Simulation summary

We ran r2SCAN+rVV10 on Tl3Hg2Cl7 [I4/mmm] and found that its average volume per atom is 29.2 Å³ per atom.
We ran r2SCAN+rVV10 on sulphotsumoite (Bi3Te2S) and found that its average volume per atom is 32.4 Å³ per atom.
When Sc2NbZn [P4/mmm] is calculated with r²SCAN, the average volume per atom is 19.5 Å³ per atom.
We ran r2SCAN+U on BiFeF6 [R-3] and found that its average volume per atom is 15.2 Å³ per atom.